Calculated properties

| Compound | Space group | Method | Remark | Result |
|---|---|---|---|---|
| rhombohedral ZnLi2B2 | R-3m, #166 | DFT (r2SCAN) | - | volume of the unit cell (hexagonal axes, 15 atoms) 179.1 Å³; volume per atom 11.94 Å³ |
| monoclinic Ga6Y6SeS2 | C2/m, #12 | DFT (r2SCAN) | - | volume of the unit cell (Z = 2) 645.4 Å³ |
| Ba2UCrO6 | Fm-3m | PET-OMat-S (machine-learned potential) | - | volume of the unit cell 596.0 Å³; number of atoms in the cell 40; volume per atom 14.90 Å³ |
| rhombohedral AlSc4N5 | R-3m, #166 | DFT-PBEsol | - | volume of the unit cell (hexagonal axes) 317.4 Å³; number of atoms in the cell 30 |
| orthorhombic TiMo2Ta3Nb6 | Immm, #71 | DFT (r2SCAN) | - | volume of the unit cell (Z = 2) 419.2 Å³ |
| orthorhombic AlGa3P4 | Amm2, #38 | DFT (r2SCAN) | - | volume of the unit cell (16 atoms) 325.4 Å³ |
| tetragonal Nb2BaNaO6 | P4/mmm, #123 | DFT (r2SCAN) | - | volume of the unit cell 130.9 Å³; number of formula units Z 1 |
| ZnMn4S2Te3 | R3m | PET-OMat-S (machine-learned potential) | - | volume of the unit cell (hexagonal axes, 30 atoms) 813.0 Å³; volume per atom 27.10 Å³ |
| orthorhombic Ga3In2P5 | Imm2, #44 | GFN1-xTB (tight binding) | - | volume of the unit cell 472.5 Å³; number of formula units Z 2; volume per atom 23.63 Å³ |
| tetragonal TaZrAs | I4/mmm, #139 | DFT (r2SCAN) | - | volume of the unit cell 220.8 Å³; number of formula units Z 4 |
| trigonal Cu2BaS2 | P-3m1, #164 | DFT (r2SCAN) | - | volume of the unit cell 100.4 Å³; number of formula units Z 1; volume per atom 20.07 Å³ |
| monoclinic Os2ScO6 | P2_1/m, #11 | DFT (r2SCAN) | - | volume of the unit cell 193.1 Å³; number of atoms in the cell 18; volume per atom 10.73 Å³ |
| K2ZrBr4Cl2 | C2/m | r2SCAN+rVV10 | - | volume of the unit cell 546.1 Å³; number of atoms in the cell 18; volume per atom 30.34 Å³ |
| tetragonal VHfCu2O4 | P4/mmm, #123 | DFT-PBEsol | - | volume of the unit cell 80.10 Å³; number of atoms in the cell 8; volume per atom 10.01 Å³ |
| monoclinic WNbInN4 | C2, #5 | DFT (r2SCAN) | - | volume of the unit cell 1050 Å³; number of atoms in the cell 84 |
| tetragonal CaLiCsF4 | P4/mmm, #123 | DFT-PBE | - | volume of the unit cell (Z = 1) 146.9 Å³ |
| Td-IrTaTe4 | - | r2SCAN+rVV10 | - | volume of the unit cell (24 atoms) 641.5 Å³ |
| tetragonal Mn2MgSbN | P4/mmm, #123 | DFT (r2SCAN) | - | volume of the unit cell 77.55 Å³; number of formula units Z 1 |
| tetragonal Sn2Co2Ca | I4/mmm, #139 | DFT (r2SCAN) | - | volume of the unit cell (10 atoms) 197.8 Å³; volume per atom 19.78 Å³ |
| hexagonal TaYN2 | P6_3/mmc, #194 | DFT-PBEsol | - | volume of the unit cell 94.65 Å³; number of atoms in the cell 8 |
| tetragonal Al2In2CaSrTe8 | P422, #89 | PET-MAD-S 1.6+D3(BJ) (machine-learned potential) | - | volume of the unit cell (14 atoms) 470.9 Å³; volume per atom 33.64 Å³ |
| trigonal Nb2TmK3O8 | P-3m1, #164 | DFT (r2SCAN) | - | volume of the unit cell 240.1 Å³; number of formula units Z 1 |
| orthorhombic MoHfO4 | Cmmm, #65 | r2SCAN0 | - | volume of the unit cell (Z = 2) 142.8 Å³ |
| orthorhombic Mo2NbHfC4 | Pmm2, #25 | r2SCAN+SOC | - | volume of the unit cell (8 atoms) 88.27 Å³ |
| monoclinic SrSF6 | C2/m, #12 | DFT-PBEsol | - | volume of the unit cell 277.9 Å³; number of formula units Z 2 |
| rhombohedral CrS2 | R-3m, #166 | DFT (LDA) | doubtful | volume of the unit cell (hexagonal axes, Z = 3) 147.4 Å³ |
| triclinic WZn2O5 | P-1, #2 | r2SCAN+rVV10 | - | volume of the unit cell (16 atoms) 190.2 Å³ |
| chalcopyrite InAgS2 | - | hybrid DFT (HSE06) | - | volume of the unit cell (Z = 4) 396.9 Å³; volume per atom 24.81 Å³ |
| orthorhombic AuYBaTe3 | Cmcm, #63 | DFT (r2SCAN) | - | volume of the unit cell 776.1 Å³; number of atoms in the cell 24 |
| tetragonal CdPb4Te5 | I4/mmm, #139 | AM05 | - | volume of the unit cell (20 atoms) 650.0 Å³ |
| ZnCdP4 | F222 | PBE+D3 | - | volume of the unit cell 490.9 Å³; number of atoms in the cell 24 |
| cubic Y4CaSrO8 | F-43m, #216 | DFT (r2SCAN) | - | volume of the unit cell (56 atoms) 912.9 Å³ |